Simulation summary

crystal & space group & functional & result \\
\hline
GaSeH & P1 & HSE06+D3(BJ) & unit cell volume (6 atoms) 121.9 Å³; volume per atom 20.31 Å³ \\
GaB4N3P2 & R3m & r2SCAN & unit cell volume (hexagonal axes) 280.1 Å³; number of formula units Z 3 \\
Pb2SnSiO8 & Cmmm & LDA & unit cell volume 278.7 Å³; number of atoms in the cell 24; volume per atom 11.61 Å³ \\
VIrGe & F-43m & r2SCAN & unit cell volume 194.8 Å³; number of atoms in the cell 12 \\